Computed values

1. CaIrSn3 (I4mm): LDA N(E) within ~0.2 eV of EF 0.353 states/eV per atom
2. Y2AuO2 (I4/mmm): OFR2 N(E) within ~0.2 eV of EF 0.185 states/eV per atom
3. InGa2Al (Pmmm): optB88-vdW N(E) within ~0.2 eV of EF 0.409 states/eV per atom, Fermi velocity averaged over the Fermi surface 10.20 10⁵ m/s
4. TaPd6Zn (P4/mmm): MS-B86bl N(E) within ~0.2 eV of EF 0.433 states/eV per atom